Calculated properties

Within DFT (PBEsol), Sr$_{4}$CrFeO$_{6}$ (#12) (remark: not the ground state) is found to have a theoretical electronic band gap of 0.00 eV.
LiIn$_{2}$BiI$_{6}$ (#146) was studied in hybrid DFT (HSE06), where its theoretical electronic band gap equals 2.26 eV.
Within DFT (r2SCAN), Y2MgN (Cmcm) (no spin) is found to have a theoretical electronic band gap of 0.00 eV.
BaW$_{6}$Br$_{3}$Cl$_{11}$ (#146) was studied in hybrid DFT (HSE06), where its theoretical electronic band gap equals 4.37 eV.